| Compound | Symmetry | Method | Result |
|---|---|---|---|
| Cu<sub>11</sub>Hg<sub>6</sub>CdSn<sub>5</sub>BTe<sub>24</sub> | P1, No. 1 | HSEsol | volume of the unit cell (48 atoms) 1388 Å³; volume per atom 28.92 Å³ |
| CsLu<sub>7</sub>S<sub>11</sub> | Cmce, No. 64 | r2SCAN+D4 | volume of the unit cell 3794 Å³; number of atoms in the cell 152 |
| WSe<sub>2</sub>O | P4/mmm, No. 123 | r²SCAN | volume of the unit cell 92.18 Å³; number of atoms in the cell 4; volume per atom 23.05 Å³ |
| vacancy-ordered double perovskite cesium hexabromoplatinate | - | PET-OMat-S (machine-learned potential) | volume of the unit cell 1352 Å³; number of atoms in the cell 36 |